First-principles data

| Compound | Space group | Functional | Result |
|---|---|---|---|
| TlPu(AsO4)2 | C2/m | r²SCAN+U | unit cell volume (24 atoms) 421.2 Å³ |
| monoclinic NiTi2P2 | P21/m, #11 | DFT (r2SCAN) | unit cell volume (20 atoms) 275.2 Å³ |
| orthorhombic Ga5Ni2La | Immm, #71 | DFT (r2SCAN) | unit cell volume 269.0 Å³; number of formula units Z 2 |
| rhombohedral In2CO | R-3m, #166 | DFT (PBEsol) | unit cell volume (hexagonal axes) 352.6 Å³; number of atoms in the cell 24 |
| tetragonal ZnRh3 | I4/mmm, #139 | DFT (r2SCAN) | unit cell volume 108.7 Å³; number of formula units Z 2; volume per atom 13.59 Å³ |
| monoclinic CuAu2Co | C2/m, #12 | DFT (PBEsol) | unit cell volume (Z = 2) 114.4 Å³ |
| KCr5S8 | C2/m | DFT (r2SCAN) | unit cell volume 519.4 Å³; number of atoms in the cell 28; volume per atom 18.55 Å³ |
| rhombohedral Pb3Mg2S3Se2 | R3m, #160 | DFT (PBEsol) | unit cell volume (hexagonal axes, 30 atoms) 704.5 Å³ |
| W4Ag | Fmmm | MACE-MPA-0 (machine-learned potential) | unit cell volume (Z = 4) 325.4 Å³ |
| trigonal Ta2K3AsO9 | P-3m1, #164 | DFT (r2SCAN) | unit cell volume (15 atoms) 176.9 Å³ |
| cubic TlLa3 | Pm-3m, #221 | DFT (r2SCAN) | unit cell volume 130.2 Å³; number of formula units Z 1 |
| hexagonal Ga3Nd | P63/mmc, #194 | DFT (r2SCAN) | unit cell volume (Z = 2) 163.8 Å³ |
| orthorhombic SnAg2TeS2 | Cmc21, #36 | HSE06+D3 | unit cell volume (24 atoms) 625.7 Å³ |
| PbCsBrCl2 perovskite | P4/mmm, #123 | DFT (LDA) | unit cell volume 177.4 Å³; number of formula units Z 1 |
| tetragonal Zn8Cu15LiGe8S32 | P-4, #81 | r²SCANh | unit cell volume (64 atoms) 1189 Å³; volume per atom 18.58 Å³ |
| tetragonal Nb2ScCsO7 | P4/mmm, #123 | MACE-MPA-0 (machine-learned potential) | unit cell volume 172.3 Å³; number of atoms in the cell 11 |